Computed values

Within r2SCAN+U+rVV10, Tl4MnCl6 [#128] is found to have a cell volume of 609.4 Å³ and a number of atoms in the cell of 22.
Zr3Sn [#221] was studied in r2SCAN meta-GGA, where its cell volume (4 atoms) equals 89.20 Å³.
CuCd2InS4 [I-42m] was studied in r2SCANh, where its cell volume equals 370.6 Å³ and its number of formula units Z equals 2.
SrTa2N2 [#164] was studied in r2SCAN meta-GGA, where its cell volume equals 72.40 Å³ and its number of atoms in the cell equals 5.